Calculated properties

Ta2VRu3 (Cmmm) was studied in r²SCAN, where its ⟨V_Bader⟩(Ta) equals 13.6 Å^3, its ⟨V_Bader⟩(V) equals 9.3 Å^3 and its ⟨V_Bader⟩(Ru) equals 17.8 Å^3. Ba3CaGe2O6 (P-3m1) was studied in r²SCAN, where its ⟨V_Bader⟩(Ba) equals 24.6 Å^3, its ⟨V_Bader⟩(Ca) equals 10.8 Å^3, its ⟨V_Bader⟩(Ge) equals 20.2 Å^3 and its ⟨V_Bader⟩(O) equals 14.7 Å^3. Within r²SCAN, rock-salt ytterbium monosulfide is found to have a ⟨V_Bader⟩(Yb) of 15.5 Å^3 and a ⟨V_Bader⟩(S) of 27.4 Å^3. Within r²SCAN, WMoCr4 (F-43m) is found to have a ⟨V_Bader⟩(W) of 17.3 Å^3, a ⟨V_Bader⟩(Mo) of 15.4 Å^3 and a ⟨V_Bader⟩(Cr) of 11.2 Å^3. Within r2SCAN+rVV10, Cs3TlBr6 (P21/c) is found to have a ⟨V_Bader⟩(Cs) of 40.1 Å^3, a ⟨V_Bader⟩(Tl) of 19.4 Å^3 and a ⟨V_Bader⟩(Br) of 43.1 Å^3. V3Rh4Ga (P21) was studied in r²SCAN, where its ⟨V_Bader⟩(V) equals 9.6 Å^3, its ⟨V_Bader⟩(Rh) equals 17.1 Å^3 and its ⟨V_Bader⟩(Ga) equals 11.7 Å^3. Within r2SCAN+U, CeB2O4Cl (P-1) is found to have a ⟨V_Bader⟩(Ce) of 17.7 Å^3, a ⟨V_Bader⟩(B) of 1.5 Å^3, a ⟨V_Bader⟩(O) of 14.1 Å^3 and a ⟨V_Bader⟩(Cl) of 29.0 Å^3. CeRhSn (P-62m) was studied in r²SCAN, where its ⟨V_Bader⟩(Ce) equals 20.4 Å^3, its ⟨V_Bader⟩(Rh) equals 22.6 Å^3 and its ⟨V_Bader⟩(Sn) equals 22.9 Å^3. SrIrO3 (C2/c) was studied in r²SCAN, where its ⟨V_Bader⟩(Sr) equals 16.8 Å^3, its ⟨V_Bader⟩(Ir) equals 12.0 Å^3 and its ⟨V_Bader⟩(O) equals 12.9 Å^3. Within r²SCAN, TaVO5 (P4/n) is found to have a ⟨V_Bader⟩(Ta) of 9.3 Å^3, a ⟨V_Bader⟩(V) of 7.4 Å^3 and a ⟨V_Bader⟩(O) of 14.8 Å^3. Within r2SCAN+rVV10, Bi3SeS3 (P21/m) is found to have a ⟨V_Bader⟩(Bi) of 23.9 Å^3, a ⟨V_Bader⟩(Se) of 28.4 Å^3 and a ⟨V_Bader⟩(S) of 31.4 Å^3. Within r²SCAN, SrLaIn (Pnma) is found to have a ⟨V_Bader⟩(Sr) of 23.2 Å^3, a ⟨V_Bader⟩(La) of 30.5 Å^3 and a ⟨V_Bader⟩(In) of 51.2 Å^3. Sc6Cu5Zn (Cmmm) was studied in r²SCAN, where its ⟨V_Bader⟩(Sc) equals 11.7 Å^3, its ⟨V_Bader⟩(Cu) equals 22.7 Å^3 and its ⟨V_Bader⟩(Zn) equals 22.8 Å^3. Within r²SCAN, HfB2O5 (P21/c) is found to have a ⟨V_Bader⟩(Hf) of 9.8 Å^3, a ⟨V_Bader⟩(B) of 1.1 Å^3 and a ⟨V_Bader⟩(O) of 11.2 Å^3. Within r²SCAN, Ca2Ir3Sn (R-3m) is found to have a ⟨V_Bader⟩(Ca) of 12.8 Å^3, a ⟨V_Bader⟩(Ir) of 23.5 Å^3 and a ⟨V_Bader⟩(Sn) of 18.8 Å^3. Within r²SCAN, CsKCeF6 (P-31c) is found to have a ⟨V_Bader⟩(Cs) of 38.3 Å^3, a ⟨V_Bader⟩(K) of 20.2 Å^3, a ⟨V_Bader⟩(Ce) of 16.0 Å^3 and a ⟨V_Bader⟩(F) of 18.9 Å^3. SrGa2AlGe (Imm2) was studied in r²SCAN, where its ⟨V_Bader⟩(Sr) equals 19.6 Å^3, its ⟨V_Bader⟩(Ga) equals 22.5 Å^3, its ⟨V_Bader⟩(Al) equals 13.9 Å^3 and its ⟨V_Bader⟩(Ge) equals 28.7 Å^3. RbThTe2Cl (P21/m) was studied in r2SCAN+rVV10, where its ⟨V_Bader⟩(Rb) equals 29.1 Å^3, its ⟨V_Bader⟩(Th) equals 23.5 Å^3, its ⟨V_Bader⟩(Te) equals 51.6 Å^3 and its ⟨V_Bader⟩(Cl) equals 37.0 Å^3. Within r²SCAN, MgHfIrPt (I-4m2) is found to have a ⟨V_Bader⟩(Mg) of 5.1 Å^3, a ⟨V_Bader⟩(Hf) of 12.3 Å^3, a ⟨V_Bader⟩(Ir) of 24.3 Å^3 and a ⟨V_Bader⟩(Pt) of 23.8 Å^3. Within r2SCAN+U, Rb2Mn2(SO4)3 langbeinite is found to have a ⟨V_Bader⟩(Rb) of 25.2 Å^3, a ⟨V_Bader⟩(Mn) of 10.0 Å^3, a ⟨V_Bader⟩(S) of 3.4 Å^3 and a ⟨V_Bader⟩(O) of 15.6 Å^3. Within r²SCAN, Yb2TeO6 (P321) is found to have a ⟨V_Bader⟩(Yb) of 12.5 Å^3, a ⟨V_Bader⟩(Te) of 8.3 Å^3 and a ⟨V_Bader⟩(O) of 14.3 Å^3. Within r2SCAN+rVV10, Na2TbYSe4 (P2/m) is found to have a ⟨V_Bader⟩(Na) of 9.5 Å^3, a ⟨V_Bader⟩(Tb) of 16.7 Å^3, a ⟨V_Bader⟩(Y) of 15.1 Å^3 and a ⟨V_Bader⟩(Se) of 37.7 Å^3. Within r2SCAN+U, Sr2CuRhO5 (Cmc21) is found to have a ⟨V_Bader⟩(Sr) of 15.5 Å^3, a ⟨V_Bader⟩(Cu) of 10.9 Å^3, a ⟨V_Bader⟩(Rh) of 11.8 Å^3 and a ⟨V_Bader⟩(O) of 12.6 Å^3. CsVH2Br8 (P-1) was studied in r2SCAN+rVV10, where its ⟨V_Bader⟩(Cs) equals 36.7 Å^3, its ⟨V_Bader⟩(V) equals 8.9 Å^3, its ⟨V_Bader⟩(H) equals 4.5 Å^3 and its ⟨V_Bader⟩(Br) equals 34.6 Å^3.